Computed values

crystal, space group, theory, bare Drude plasma energy [eV], lowest unscreened intraband plasma energy over electric-field directions [eV], lowest plasmon excitation energy [eV], plasmonic figure of merit −ε′/ε″ at 633 nm, absorptance averaged over the solar spectrum in the opaque limit [%], visible transmittance T_vis at a film thickness of 10 nm [%]
Ga2Ag4Y, Cmmm, r2SCAN, 6.01, 5.46, 10.65, 0.89, 30, 38